Within PBEsol+DMFT, TaRuCoAl (space group Pmmm) (on the lattice of TaRuCoCu) is found to have an electronic heat capacity coefficient γ of 5.560 mJ/(mol K²). Within r2SCAN meta-GGA, Y$_{6}$P$_{5}$S (space group C2/m) is found to have an energy above hull of 0.0 meV/atom, a cohesive energy of 5.71 eV/atom, a states at Fermi level of 0.16 per eV per atom, an unenhanced Sommerfeld coefficient of 4.6 mJ/(mol K²) and a density of 4.41 g/cm³. Within r²SCAN+rVV10, CdIn2Se4 (space group P-42m) is found to have a vibrational entropy (50 K) of 52.5 J/(mol K), a vibrational entropy (100 K) of 121.8 J/(mol K), a vibrational entropy (200 K) of 222.6 J/(mol K), a vibrational entropy (298 K) of 287.7 J/(mol K), a vibrational entropy (600 K) of 407.4 J/(mol K) and a vibrational entropy (1000 K) of 495.6 J/(mol K). Within PBEsol+DMFT, Ru7Pd (space group Im-3m) is found to have an electronic heat capacity coefficient γ of 53.864 mJ/(mol K²). Within r2SCAN meta-GGA, Ca$_{2}$Co$_{2}$Ge$_{2}$N (space group C2/m) is found to have an energy above hull of 18 meV/atom, a cohesive energy of 4.32 eV/atom, a states at Fermi level of 0.45 per eV per atom, an unenhanced Sommerfeld coefficient of 7.42 mJ/(mol K²) and a density of 5.19 g/cm³. TiNi2Al (space group Fm-3m) was studied in PBEsol+DMFT, where its electronic heat capacity coefficient γ equals 10.036 mJ/(mol K²). In the lab, it shows a Sommerfeld coefficient of 13.368 mJ/(mol K²) (Heusler). Within r²SCAN+rVV10, BaSrMgP2 (space group Cmc21) is found to have an isochoric heat capacity (50 K) of 35.5 J/(mol K), an isochoric heat capacity (100 K) of 76.0 J/(mol K), an isochoric heat capacity (200 K) of 107.5 J/(mol K), an isochoric heat capacity (298 K) of 116.5 J/(mol K), an isochoric heat capacity (600 K) of 122.5 J/(mol K) and an isochoric heat capacity (1000 K) of 124.0 J/(mol K). MgO$_{2}$ (space group Pa$\bar{3}$) was studied in r²SCAN, harmonic, where its ratio of the lowest phonon gap's upper edge to its lower (1 if there is no gap) by r2SCAN equals 1.51, its zero-point energy by r2SCAN equals 79.0 meV per atom, its vibrational entropy at 298 K by r2SCAN equals 41.7 J/(mol K) and its harmonic heat capacity per volume at 298 K by r2SCAN equals 3.13 MJ/(m³·K). RbPdH$_{2}$ (space group Cmcm) was studied in r2SCAN meta-GGA, where its energy above hull equals 0.0 meV/atom, its cohesive energy equals 2.69 eV/atom, its states at Fermi level equals 0.14 per eV per atom, its unenhanced Sommerfeld coefficient equals 1.36 mJ/(mol K²) and its density equals 3.96 g/cm³. Co$_{5}$RhIr$_{4}$ (space group P$\bar{1}$) was studied in r2SCAN meta-GGA, where its energy above hull equals 73 meV/atom, its cohesive energy equals 5.69 eV/atom, its states at Fermi level equals 0.76 per eV per atom, its unenhanced Sommerfeld coefficient equals 17.9 mJ/(mol K²), its density equals 15.33 g/cm³ and its formation energy with spin-orbit coupling equals 0.058 eV/atom. TiIr$_{2}$Pt (space group P4/mmm) was studied in r2SCAN meta-GGA, where its energy above hull equals 1 meV/atom, its cohesive energy equals 6.99 eV/atom, its states at Fermi level equals 0.35 per eV per atom, its unenhanced Sommerfeld coefficient equals 3.36 mJ/(mol K²), its density equals 18.02 g/cm³ and its formation energy with spin-orbit coupling equals -0.829 eV/atom. Within r2SCAN meta-GGA, CsCl-type TiCu is found to have an energy above hull of 54 meV/atom, a cohesive energy of 4.38 eV/atom, a states at Fermi level of 0.42 per eV per atom, an unenhanced Sommerfeld coefficient of 1.98 mJ/(mol K²) and a density of 6.44 g/cm³. When Cu0.5Ti0.5 (alloy, amorphous) is measured, the Sommerfeld coefficient is 4.24 mJ/(mol K²) (melt-spun ribbon, pulse calorimetry). When Ti50Cu50 (amorphous) is measured, the density is 6.25 g/cm³. PdAlSn (space group F$\bar{4}$3m) was studied in PET-OMAD-S (machine-learned potential), where its mean linear thermal expansion coefficient at 300 K equals 13.30 10⁻⁶/K, its mean Grüneisen parameter at 300 K equals 1.916, its heat capacity at constant pressure at 300 K equals 72.30 J/(mol K) and its entropy at 298.15 K equals 102.63 J/(mol K). Within r2SCAN meta-GGA, YSc$_{5}$Al$_{3}$ (space group P6$_{3}$/mcm) is found to have an energy above hull of 21 meV/atom, a cohesive energy of 4.24 eV/atom, a states at Fermi level of 0.96 per eV per atom, an unenhanced Sommerfeld coefficient of 20.34 mJ/(mol K²) and a density of 3.28 g/cm³. Sr$_{2}$ZnSi$_{3}$ (space group Fmmm) was studied in r²SCAN, harmonic, where its ratio of the lowest phonon gap's upper edge to its lower (1 if there is no gap) by r2SCAN equals 1.12, its zero-point energy by r2SCAN equals 35.5 meV per atom and its vibrational entropy at 298 K by r2SCAN equals 192.0 J/(mol K). Within r2SCAN meta-GGA, Y$_{2}$MnScS$_{6}$ (space group P2$_{1}$/c) is found to have an isochoric heat capacity (50 K) of 51 J/(mol K), an isochoric heat capacity (100 K) of 131 J/(mol K), an isochoric heat capacity (200 K) of 205 J/(mol K), an isochoric heat capacity (298 K) of 227 J/(mol K), an isochoric heat capacity (600 K) of 244 J/(mol K) and an isochoric heat capacity (1000 K) of 247 J/(mol K).